First-principles data

Crystal, Symmetry, Case, Method, Remark, Result, experiment
barium strontium palladium silicide BaSrPdSi3, #69, -, r2SCAN, -, ρλ along the worst axis 69.2 ×10⁻¹⁶ Ω m², -
SrCa3Te4, Cmmm, at 600 K, r2SCAN+rVV10, -, cubic-to-harmonic force ratio in percent at classical thermal displacements 29; four-phonon scattering as a percentage of all scattering of heat-carrying phonons 18; wave-like tunneling share of κ_L in percent 6, -
YCu2GaGe, P4/nmm, -, r2SCAN, -, C11 199 GPa; C12 43.7 GPa; C13 85.1 GPa; C33 167 GPa; C44 64.2 GPa; C66 53.0 GPa, -
Ag2Zn3F8, C2/m, electrons, r2SCAN + spin-orbit coupling, -, Seebeck coefficient at 900 K and a carrier concentration of 1e+18 cm⁻³ -547 μV/K; Seebeck coefficient at 900 K and a carrier concentration of 1e+19 cm⁻³ -350 μV/K; Seebeck coefficient at 900 K and a carrier concentration of 1e+20 cm⁻³ -166 μV/K, -
magnesium nickel rhodium oxide Mg2Ni2RhO6, #12, -, r2SCAN+U, -, "normalized volume derivative of the magnetic moment, (V/M)(dM/dV) 0.12; bulk modulus (K) 153 GPa", -
cesium rhodium fluoride Cs2RhF6, #139, -, r2SCAN, -, N_v at 300 K 2.8e+21 per cm³; valence-band separation E_v1 − E_v2 within the VBM spin channel 0.00 eV; splitting between the highest spin-up and highest spin-down valence states 0.27 eV, -
palladium indium antimonide Pd6In2Sb, #189, -, r2SCAN, -, elastic shear modulus 32.7 GPa; modulus of elasticity 90.7 GPa; Poisson's ratio 0.39; crystallographic density D_x 10.7 g/cc; bulk modulus (K) 124 GPa; elastic anisotropy index Aᵁ 1.2, -
Al2AsP, #164, 2:2 superlattice, r2SCAN, -, crystallographic density D_x 3.901 g/cc; mean nearest-neighbour distance 2.561 Å; cell parameter a 3.658 Å; cell parameter along the c axis 11.74 Å; mean interatomic distance between phosphorus and its 6 nearest neighbouring atoms 2.545 Å; mean interatomic distance between arsenic and its 6 nearest neighbouring atoms 2.600 Å, -
Ag-Au-In compound Ag2Au9In, #123, -, r2SCAN, -, elastic shear modulus 17.4 GPa; modulus of elasticity 50.2 GPa; Poisson's ratio 0.44; crystallographic density D_x 16.4 g/cc; bulk modulus (K) 136 GPa; elastic anisotropy index Aᵁ 0.68, -
NaYbP2S6, P-1, -, LDA, -, formation energy per atom -0.85 eV atom⁻¹, -
yttrium gallium tin silicide YGaSnSi, #123, (110) in-plane biaxial strain of +3%, PBEsol, -, DOS near E_F (about ±0.2 eV) 0.427 states/eV per atom; E(ε) − E(0) 15.64 meV atom⁻¹; mean biaxial stress (tension positive) 4.025 GPa, -
amorphous TaO (atomic ratio Ta:O = 28.6:71.4), -, "substitutional Eu on the Ta site (EuTa), mean over sites, Fermi level at the valence band's top, against distorted bcc Eu and bcc Ta", r2SCAN, the same calculation in HSE06 failed its lab check; a learned potential made the glass, formation energy in charge state 0 3.79 eV; formation energy in charge state -1 5.01 eV; formation energy in charge state -2 5.66 eV; formation energy in charge state -3 8.51 eV, -
Mg2MnO4, Cmmm, at 300 K, r2SCAN+U, -, cubic-to-harmonic force ratio in percent at classical thermal displacements 13; four-phonon scattering as a percentage of all scattering of heat-carrying phonons 4; wave-like tunneling share of κ_L in percent 1, -
Pr-Pd-Cd compound PrPdCd, #189, -, r2SCAN, -, width of the hyperbolic frequency range 0.00 eV; ⟨ε_2^inter⟩ (800–2500 nm) 39, -
ScCrO3, Pnma, -, r2SCAN+U, -, rms vibrational amplitude of scandium along a single axis at T = 298 K 0.068 Å; rms vibrational amplitude of chromium along a single axis at T = 298 K 0.053 Å; rms vibrational amplitude of oxygen along a single axis at T = 298 K 0.074 Å, -
VPd6Zn, P4/mmm, -, r2SCAN, -, EFG V_zz (V) 1.89 ×10²¹ V/m²; η of the EFG at V 0.00; size of the V NMR quadrupolar coupling C_Q 2.38 MHz; highest zero-field quadrupole resonance frequency of the V nuclei 0.509 MHz; EFG V_zz (Zn) 0.69 ×10²¹ V/m²; η of the EFG at Zn 0.00, -
SrGeF, #166, -, SevenNet-0+D3(BJ) (machine-learned potential), -, wavenumber of the lowest-lying optical phonon at the Brillouin zone centre (negative if imaginary) 67.54 cm-1, -
cubic MgO(100) on top of cubic ZnTe(110), -, -, r2SCAN+rVV10 with HSE06 band edges, -, hole barrier from MgO into ZnTe -1.14 eV; electron barrier from ZnTe into MgO 3.52 eV, -
Sc-Hf-Zr compound Sc3HfZr4, #25, -, r2SCAN, -, Sc-3d N(E_F) per eV per Sc atom 0.81; Hf-5d N(E_F) per eV per Hf atom 0.76; Zr-4d N(E_F) per eV per Zr atom 1.06, -
BaSrTl2I6, R3, +3% uniaxial strain along [0001], PBE0, -, calculated band gap 4.85 eV, -
SnGeS2, Pmc21, electrons, HSE06 + spin-orbit coupling, -, highest power factor normalised by the relaxation time at 600 K with a Seebeck coefficient of magnitude no less than 100 microvolts per K 22 ×10¹⁰ W/(m K² s), -
monoclinic CuO, -, -, revTPSS, -, formation energy per atom -0.50 eV atom⁻¹, "formation enthalpy -37.1 kcal/mol, or -0.804 eV/atom (298 K)"
yttrium magnesium cobalt carbide Y2MgCoC, #123, -, r2SCAN, -, ρλ along the worst axis 27.4 ×10⁻¹⁶ Ω m², -
B5N2P2As, #119, P = 2.5 GPa, BEEF-vdW, -, mean atomic volume 9.6 A^3/atom, -